Cs5Zr2I2F11 (I4/mmm) by DFT-r2SCAN → magnetic moment 0.00 μB/formula unit
TaVWRe intermetallic (No. 216) by DFT-r2SCAN → net moment 0.00 μB per formula unit
NaGeSbO5 (No. 15) by r2SCAN+rVV10 → total spin moment 0.00 μB/formula unit
LaPt4B (P6/mmm) by DFT-PBE → net magnetic moment 0.00 μB per formula unit
scandium niobium molybdenum boride (ScNb4MoB12) (No. 191) by DFT-r2SCAN → magnetic moment 0.00 μB per formula unit
sodium silver lutetium fluoride (NaAgLuF5) (No. 26) by DFT-r2SCAN → net magnetic moment 0.00 μB/formula unit
ZrCu2Zn intermetallic (No. 225) by DFT-r2SCAN → magnetic moment 0.00 μB per formula unit
NbRbSBr4 (No. 85) by DFT-r2SCAN → magnetic moment 0.00 μB/formula unit